- CoRhCuGe (space group #216): r²SCAN interband imaginary permittivity ε″ at 3 eV 8.8, interband imaginary permittivity ε″ at 5 eV 8.8
- SrBe2N2 (space group #140), H in an interstitial position (H_i): r2SCAN with HSE06 band edges (-1/+1) charge transition level above the VBM 2.21 eV, (-1/+1) charge transition level below the CBM 0.85 eV
- La6Ga2N (space group #12): r²SCAN number of interstitial electrons per formula unit 0.32
- AgBiSnTe3 (space group #11), Te-site vacancy (VTe), 2e site, x = 0.73, y = 0.25, z = 0.98, in the growth limit that most favours the defect: r2SCAN+rVV10 with HSE06 band edges (remark: further charges may be stable; By its imaginary polar vibration the perfect crystal would distort at 0 K, and these numbers are for the undistorted form) defect formation energy at mid-gap 1.01 eV
- InGaB2N4 (space group #121): r²SCAN electron band mass 0.28 m_e
- AlRe3O12 (aluminum perrhenate) (space group #146), (10-11) surface plane: r²SCAN (remark: may be polar) E_surf 0.32 J m⁻²
- Na2TlSbO4 (space group #121): MS1 ΔHf -1.44 eV per atom
- RbDyS2 (space group #166), H in an interstitial position (H_i): r2SCAN+rVV10 with HSE06 band edges (remark: 4f levels left out) (-1/+1) charge transition level above the VBM 2.05 eV, (-1/+1) charge transition level below the CBM 1.14 eV